AgReBr$_{6}$ (R$\bar{3}$)
functional: r2SCAN+rVV10
energy above hull: 8 meV/atom
cohesive energy: 2.88 eV/atom
states at Fermi level: 0.43 per eV per atom
unenhanced Sommerfeld coefficient: 8.08 mJ/(mol K²)
density: 6.01 g/cm³
formation energy with spin-orbit coupling: -0.367 eV/atom